First-principles data

Calculations on cubic SnAuHf (No. 216) with SCAN yield a unit cell volume (12 atoms) of 261.9 Å³ and a volume per atom of 21.82 Å³.
Calculations on Fe2GaGe (P4/mmm) with DFT-r2SCAN yield a unit cell volume of 53.12 Å³ and a number of atoms in the cell of 4.
With DFT-PBEsol, we obtain for cubic ZnPtHfMg (No. 216) a unit cell volume (Z = 4) of 265.3 Å³.
Calculations on monoclinic Ni2FeTe4 (No. 12) with PET-OMat-S (machine-learned potential) yield a volume of the conventional unit cell (Z = 2) of 281.9 Å³.
Calculations on 9R-barium manganese trioxide with DFT-r2SCAN yield a cell volume V (hexagonal axes, Z = 9) of 579.6 Å³ and a volume per atom of 12.88 Å³.
With DFT (LDA), we obtain for tetragonal SnCdO2 (No. 129) a unit-cell volume of 121.5 Å³ and a number of formula units Z of 2.
With CHGNet 0.3.0 (machine-learned potential), we obtain for trigonal TiSi3O8 (No. 143) a cell volume of 215.6 Å³ and a number of formula units Z of 1.
With r2SCANh, we obtain for NaGaGeSe4 (I-4) a volume of the conventional unit cell of 379.9 Å³ and a number of formula units Z of 2.
With DFT-PBEsol, we obtain for monoclinic GaInP2 (No. 8) a cell volume V of 541.9 Å³ and a number of formula units Z of 6.
With r2SCAN+U, we obtain for monoclinic nickel metasilicate (No. 15) a unit cell volume (Z = 8) of 429.2 Å³ and a volume per atom of 10.73 Å³.
With MACE-MPA-0 (machine-learned potential), we obtain for CrFeIr2 (Pmmm) a unit cell volume (4 atoms) of 53.18 Å³.
Calculations on MgAgP (Pnma) with revPBE+D3 yield a cell volume (12 atoms) of 211.2 Å³.